First-principles data

compound  functional  remark  Schottky barrier height for electrons [eV]  Schottky barrier height for holes [eV]
Ni2B/GaAs(100) contact  r2SCAN with HSE06 band edges  this method failed its lab check  0.68  0.55